Formula, Symmetry, Case, Theory, Electronic specific-heat coefficient γ [mJ/(mol K²)], expt.
Pd, No. 225, -1.5% biaxial strain in the (111) plane, PBEsol+DMFT, 6.294, unstrained Pd (Fm-3m): Sommerfeld coefficient = 9.42 mJ/(mol K²) (low-temperature calorimetry)